A Mg-for-Dy substitution in Cs₃Tb₂DyS₆ (C2/m, No. 12) was studied in r2SCAN+rVV10 with HSE06 band edges (remark: further charges may be stable), where its number of unpaired non-4f electrons (q = +1) equals 0.00, its number of unpaired non-4f electrons (q = 0) equals 1 and its number of unpaired non-4f electrons (q = -1) equals 0.00.